DFT results

formula  space group  case  theory  result
In3Al2P2Bi3  R3m, no. 160  constrained to the In3Al2P2Sb3 lattice  MACE-MPA-0 (machine-learned potential)  lowest optical phonon at the zone centre (negative if imaginary) 17.65 cm⁻¹
YSF  P63mc  -  PBEsol+D3(BJ)  lowest optical phonon at the zone centre (negative if imaginary) 61.10 cm⁻¹; mean electronic relative permittivity 4.703; long-wavelength refractive index (mean over directions) 2.169; birefringence (extraordinary less ordinary index) 0.073
SeOCl2  P21/m, no. 11  -  r2SCAN+D3(BJ)  lowest optical phonon at the zone centre (negative if imaginary) 35.83 cm⁻¹
Y2SnSe4  C2/m, no. 12  -  DFT-PBEsol  lowest optical phonon at the zone centre (negative if imaginary) 50.99 cm⁻¹
Mg4SnGeO8  F-43m, no. 216  -  MACE-MPA-0 (machine-learned potential)  lowest optical phonon at the zone centre (negative if imaginary) 156.1 cm⁻¹
CsHF  C2/m, no. 12  +1.5% strain along [100], no Poisson relaxation  DFT-r2SCAN  lowest optical phonon at the zone centre (negative if imaginary) 33.92 cm⁻¹; mean electronic relative permittivity 2.044; long-wavelength refractive index (mean over directions) 1.430
Y3Bi5O4  C2, no. 5  constrained to the Y3Sc5O4 lattice  DFT-PBEsol  lowest optical phonon at the zone centre (negative if imaginary) 48.57 cm⁻¹
BaNiSn3  I4mm, no. 107  -  PET-OMat-S (machine-learned potential)  lowest optical phonon at the zone centre (negative if imaginary) 71.88 cm⁻¹
PtAg3  Pm-3m, no. 221  -  HISS  lowest optical phonon at the zone centre (negative if imaginary) 113.2 cm⁻¹
TaRh2B4  Immm, no. 71  -0.75% strain applied along the [001] axis  DFT-PBEsol  lowest optical phonon at the zone centre (negative if imaginary) 115.2 cm⁻¹
K2PBr5  I4mm, no. 107  -  DFT-PBEsol  lowest optical phonon at the zone centre (negative if imaginary) 17.66 cm⁻¹; mean electronic relative permittivity 3.788; long-wavelength refractive index (mean over directions) 1.946; birefringence (extraordinary less ordinary index) -0.257
Mn2NiGe  P4/mmm, no. 123  -  PET-OMat-S (machine-learned potential)  lowest optical phonon at the zone centre (negative if imaginary) 175.3 cm⁻¹